Simulation summary

[SOGGA] orthorhombic Y-Ag-Cu-In compound YAgCuIn (space group Imm2, No. 44): cell volume (8 atoms) = 150.3 Å³
[r²SCAN] orthorhombic Ta-V-Co-Pt compound TaVCoPt (space group Pmmm, No. 47): cell volume (4 atoms) = 56.76 Å³
[PBEsol] Al5Mo7N14 (space group Cmcm): cell volume (104 atoms) = 987.0 Å³
[PBEsol] orthorhombic Pd4InSi (palladium indium silicide) (space group Pnma, No. 62): cell volume (Z = 4) = 368.2 Å³
[LDA] tetragonal Mo-Cr compound MoCr4 (space group I4/m, No. 87): cell volume = 117.2 Å³, number of atoms in the cell = 10
[r²SCAN] orthorhombic CaNi5Sb3 (calcium nickel antimonide) (space group Cmcm, No. 63): cell volume = 623.2 Å³, number of formula units Z = 4
[r²SCAN] rhombohedral Y4Se3S (space group R-3m, No. 166): cell volume (hexagonal axes) = 558.2 Å³, number of formula units Z = 3
[PBEsol] rhombohedral Mg3Be4STe6 (space group R3m, No. 160): cell volume (hexagonal axes) = 1056 Å³, number of formula units Z = 3
[PBEsol] trigonal Ni-Pt-Sn compound Ni7PtSn8 (space group P-3m1, No. 164): cell volume = 275.4 Å³, number of formula units Z = 1
[r²SCAN] monoclinic triiron tetraselenide (space group C2/m, No. 12): cell volume (Z = 2) = 282.2 Å³, volume per atom = 20.16 Å³
[r²SCAN] rock-salt TaC (space group Fm-3m): cell volume = 88.92 Å³, number of formula units Z = 4
[r²SCAN] orthorhombic Li2PbSiO4 (space group Pmn2_1, No. 31): cell volume (Z = 2) = 188.3 Å³
[r²SCAN+rVV10] triclinic C23H34O3 (space group P1, No. 1): cell volume (Z = 1) = 468.0 Å³
[r²SCAN] Sc2NbSi2 (space group P4/mbm): cell volume (Z = 2) = 181.2 Å³
[r²SCAN+D4] AgCuSb2S4 (space group P21/m): cell volume (16 atoms) = 351.5 Å³
[PET-OMat-S (machine-learned potential)] monoclinic Ni-Co compound Ni3Co7 (space group C2/m, No. 12): cell volume = 216.3 Å³, number of formula units Z = 2
[LDA] monoclinic FePTe (space group P2_1/c, No. 14): cell volume = 192.9 Å³, number of atoms in the cell = 12
[r²SCAN] monoclinic Cu3V2O9(O2) (space group C2/m, No. 12): cell volume (Z = 4) = 873.6 Å³
[SevenNet-l3i5 (machine-learned potential)] tetragonal HgGeSb2 (space group I-42d, No. 122): cell volume (Z = 4) = 525.5 Å³
[rev-vdW-DF2] TlAlSe2 (space group I4/mcm): cell volume (16 atoms) = 426.3 Å³
[r²SCAN+rVV10] TiMnAuP (space group P4/mmm): cell volume (8 atoms) = 126.2 Å³, volume per atom = 15.77 Å³
[HSE06] Rb3P (space group P63/mmc): cell volume = 327.3 Å³, number of formula units Z = 2
[r²SCAN] monoclinic Y-Pt-Ga compound Y2Pt6Ga (space group C2/m, No. 12): cell volume = 324.9 Å³, number of formula units Z = 2, volume per atom = 18.05 Å³
[SevenNet-l3i5+D3(BJ) (machine-learned potential)] rhombohedral silicon phosphide (space group R3m, No. 160): cell volume (hexagonal axes) = 235.1 Å³, number of atoms in the cell = 12, volume per atom = 19.59 Å³